{"compound": "Ga8PtZn2", "space_group": "C2/m", "method": "r2SCAN", "real permittivity ε′ at 633 nm": -14, "ε″(633 nm)": 34}